First-principles data

PBEsol+D3 predicts that In2GaP2As (space group C2) (remark: doubtful: it includes the strain energy of another functional's geometry) has an E_mix (ref. Ga3P2As and In3P2As, both C222) of 7.398 meV/atom.